Calculated properties

- KNa3(O2)4 [C2/m]: r²SCANh magnetic moment 0.00 μB per formula unit
- FeF3 [Cmmm]: r2SCAN meta-GGA magnetic moment 0.00 μB per formula unit